BF4Ga (No. 62) | r2SCAN, harmonic | edge wavenumber ratio ν_high/ν_low for the first gap in the r2SCAN lattice vibration spectrum (1 in the absence of a gap) 2.08 | zero-point energy (r2SCAN) 70.2 meV per atom | harmonic vibrational entropy at 298 K from r2SCAN 180.0 J/(mol K)
Al2CaS6Si (No. 130) | r2SCAN, harmonic | edge wavenumber ratio ν_high/ν_low for the first gap in the r2SCAN lattice vibration spectrum (1 in the absence of a gap) 1.03 | zero-point energy (r2SCAN) 50.1 meV per atom | harmonic vibrational entropy at 298 K from r2SCAN 258 J/(mol K)
Li4O5U (No. 87) | r2SCAN, harmonic | edge wavenumber ratio ν_high/ν_low for the first gap in the r2SCAN lattice vibration spectrum (1 in the absence of a gap) 1 | zero-point energy (r2SCAN) 62.6 meV per atom | harmonic vibrational entropy at 298 K from r2SCAN 192 J/(mol K)
Cu3O12Ru4Sr (No. 204) | r2SCAN, harmonic | edge wavenumber ratio ν_high/ν_low for the first gap in the r2SCAN lattice vibration spectrum (1 in the absence of a gap) 1.05 | zero-point energy (r2SCAN) 65.5 meV per atom | harmonic vibrational entropy at 298 K from r2SCAN 362 J/(mol K)
KVO3 (Pbcm) | r2SCAN, harmonic | edge wavenumber ratio ν_high/ν_low for the first gap in the r2SCAN lattice vibration spectrum (1 in the absence of a gap) 1.26 | zero-point energy (r2SCAN) 65.8 meV per atom | harmonic vibrational entropy at 298 K from r2SCAN 126.0 J/(mol K)
D019 Co3Pt | r2SCAN, harmonic | edge wavenumber ratio ν_high/ν_low for the first gap in the r2SCAN lattice vibration spectrum (1 in the absence of a gap) 1.07 | zero-point energy (r2SCAN) 35.3 meV per atom | harmonic vibrational entropy at 298 K from r2SCAN 119.2 J/(mol K)
Al2GeS (I-42d) | r2SCAN, harmonic | edge wavenumber ratio ν_high/ν_low for the first gap in the r2SCAN lattice vibration spectrum (1 in the absence of a gap) 1.11 | zero-point energy (r2SCAN) 45.7 meV per atom | harmonic vibrational entropy at 298 K from r2SCAN 103.2 J/(mol K)
Mn7Pt24Th (No. 221) | r2SCAN, harmonic | edge wavenumber ratio ν_high/ν_low for the first gap in the r2SCAN lattice vibration spectrum (1 in the absence of a gap) 1 | zero-point energy (r2SCAN) 24.3 meV per atom | harmonic vibrational entropy at 298 K from r2SCAN 1242 J/(mol K)
LaGeSbO6 (P312) | r2SCAN, harmonic | edge wavenumber ratio ν_high/ν_low for the first gap in the r2SCAN lattice vibration spectrum (1 in the absence of a gap) 1.04 | zero-point energy (r2SCAN) 70.6 meV per atom | harmonic vibrational entropy at 298 K from r2SCAN 168.3 J/(mol K)
BiHMgSr (No. 129), element: H | r2SCAN, harmonic | edge wavenumber ratio ν_high/ν_low for the first gap in the r2SCAN lattice vibration spectrum (1 in the absence of a gap) 1.23 | zero-point energy (r2SCAN) 53.2 meV per atom | harmonic vibrational entropy at 298 K from r2SCAN 128.0 J/(mol K) | centroid of the H-projected phonon DOS calculated with r2SCAN 758 1/cm | hydrogen mean force constant ⟨F⟩ calculated with r2SCAN 34 N/m | single-axis r.m.s. atomic displacement √⟨u²⟩ of H at T = 0 K (r2SCAN meta-GGA) 0.1505 Å
dicobalt phosphide (Co2P) (No. 62) | r2SCAN, harmonic | edge wavenumber ratio ν_high/ν_low for the first gap in the r2SCAN lattice vibration spectrum (1 in the absence of a gap) 1.04 | zero-point energy (r2SCAN) 49.0 meV per atom | harmonic vibrational entropy at 298 K from r2SCAN 69.9 J/(mol K) | volumetric lattice heat capacity CV/V at 298 K from r2SCAN harmonic phonons 3.36 MJ/(m³·K); vs expt.: standard entropy 77.4 J/(mol K) (rhomb, 298 K)
Co2OSiV3 (No. 227) | r2SCAN, harmonic | edge wavenumber ratio ν_high/ν_low for the first gap in the r2SCAN lattice vibration spectrum (1 in the absence of a gap) 1.18 | zero-point energy (r2SCAN) 54.3 meV per atom | harmonic vibrational entropy at 298 K from r2SCAN 142.8 J/(mol K) | volumetric lattice heat capacity CV/V at 298 K from r2SCAN harmonic phonons 3.22 MJ/(m³·K)